MgMn2Si4O12 (P-1, No. 2); r2SCAN+U+rVV10; mass per unit volume: 3.26 g/cm3; energy above the lowest-energy combination of other phases: 21 meV per atom
Sc3P2Te (P-3m1, No. 164); r²SCAN; real part of the dielectric function at 633 nm: 7.3; imaginary dielectric function ε2(633 nm): 7.1
V4NiB4 (Immm), (141) surface; r²SCAN; vacuum work function: 4.33 eV
Sr5Pd3 (I4/mcm, No. 140); r²SCAN; free-carrier plasma energy without interband screening: 2.14 eV; smallest principal Drude plasma energy ħω_p: 1.87 eV; energy of the lowest-lying plasmon: 6.54 eV; plasmonic quality factor −ε1/ε2 at 633 nm: 0.35; solar absorptance αs (opaque): 46 %; luminous transmittance of a 10 nm thick film: 41 %
Nb5Si3 (I4/mcm, No. 140); PET-MAD (a learned potential that was trained on r2SCAN), at its own relaxed structure and not DFT's; ΔEf: -0.74 eV atom⁻¹; vs lab value: formation enthalpy -451.87 kJ/mol (298 K)
C8H8N2O2 (P-1, No. 2); r2SCAN+rVV10 shifted to the HSE06 gap; index of refraction at 23° to the b-axis for a wavelength of 589 nm: 1.55; refractive index n at 39° from [100] (λ = 589 nm): 2.03; n(589 nm) at 44° from c: 2.10
Cd2MnSbO6 (C2/m, No. 12), Cd-site Zn (Zn_{Cd}), on 1 of 8 sublattice sites; AM05 (remark: not the ground state); total magnetization of the cell: 16 μ_B; largest local magnetic moment (spin contribution): 3.614 μ_B
Cu2Ga2TeSe3 (C2), electrons; HSE06+SOC; thermoelectric power (TEP) at 600 K with doping of 1e+18 per cubic centimetre: -312 μV K⁻¹; thermoelectric power (TEP) at 600 K with doping of 1e+19 per cubic centimetre: -139 μV K⁻¹; thermoelectric power (TEP) at 600 K with doping of 1e+20 per cubic centimetre: -54 μV K⁻¹
Sc15HfW16N48 (P1, No. 1); r²SCAN; mass per unit volume: 8.00 g/cm3; cohesive energy: 6.40 eV atom⁻¹; density of states at the Fermi level: 0.15 per eV per atom
TiGeRuO6 (P2_1/c, No. 14); r²SCAN; maximum atomic magnetic moment μ_max: 1.02 μ_B; Js: 0.00 T; ferromagnetic stabilization energy relative to the lowest competing magnetic order: -113 meV per magnetic atom
CdSeO4 (Pmn21); r²SCAN; maximum longitudinal piezoelectric stress coefficient: 0.86 C/m²; maximum longitudinal piezoelectric strain coefficient: 18.0 pC/N; maximum shear piezoelectric coefficient d: 34.8 pC/N; absolute value of the hydrostatic piezoelectric modulus dh: 13.1 pC/N; maximum longitudinal piezoelectric voltage coefficient g33*: 178 mV m/N; maximum thickness-mode electromechanical coupling coefficient k_t²: 11.7 %
Cu2MnSiSe4 (I-42m, No. 121), under biaxial strain of +0.8% in the (001) plane; SevenNet-0 (machine-learned potential) (remark: without LO-TO splitting); highest-frequency Γ mode without LO–TO splitting: 359 cm-1
Zr4RuCo (I422, No. 97); MS2; DOS near EF (about ±0.2 eV): 0.922 states/eV per atom
rhombohedral Cr2S3 (R-3); r²SCAN; √⟨u_c²⟩ of Cr at 298 K: 0.074 Å; Cr RMS displacement ⊥ c at 298 K: 0.072 Å; √⟨u_c²⟩ of S at 298 K: 0.080 Å; S RMS displacement ⊥ c at 298 K: 0.074 Å
La10Se19 (P42/n), Cl on Se's site, site 2a at 0.25 0.25 0.25, in the growth that favours it most; r2SCAN+rVV10 with HSE06 band edges; formation energy in the +1 charge state with the Fermi level at the valence band maximum: -0.25 eV; formation energy in the 0 charge state with the Fermi level at the valence band maximum: 0.79 eV
K2UO4 (I4/mmm), interstitial K; r2SCAN with HSE06 band edges; no. of unpaired electrons for defect charge +1: 0.00; no. of unpaired electrons for defect charge 0: 1
Cd2Si2AsP3(001) surface (C2, No. 5), top layer half a layer of As, then Cd, from the bulk band edges; HSE; surface ionization energy: 5.12 eV
BaLiP (P6_3/mmc, No. 194); DFT-LDA; calculated lowest direct bandgap: 0.878 eV
zinc-blende BN (110)/rhombohedral CsICl2 (11-20) interface; r2SCAN+rVV10 with HSE06 band edges; valence band discontinuity ΔEv (positive if higher in BN): -1.48 eV; conduction band discontinuity ΔEc (positive if higher in BN): 1.10 eV
Zr2TiSe3H3I3 (Cm, No. 8); rVV10 (remark: doubtful); effective mass of electrons: 1.04 m_0
Ti2Pd6Au (C2/m, No. 12); r²SCAN; Ti 3d orbital occupancy per atom: 2.7; centroid of the occupied Ti 3d PDOS (EF = 0): -2.31 eV; Pd 4d orbital occupancy per atom: 9.3; centroid of the occupied Pd 4d PDOS (EF = 0): -3.10 eV; Au 5d orbital occupancy per atom: 9.6; centroid of the occupied Au 5d PDOS (EF = 0): -5.03 eV
Hf2ON2 (P1), interstitial Hf; r2SCAN with HSE06 band edges (remark: further charges may be stable); emission bandwidth at room temperature for hole capture by a center of charge +3: 0.48 eV
TaCr2Si6 (C222); r²SCAN; shear modulus of elasticity: 158 GPa; tensile modulus: 370 GPa; Poisson's ratio: 0.17; mass per unit volume: 6.59 g/cm3; bulk modulus of elasticity: 188 GPa; elastic anisotropy index Aᵁ: 0.02
Lu4Sc2RhO12 (P1); vdW-DF-C09; magnetization M: 0.16 μB/atom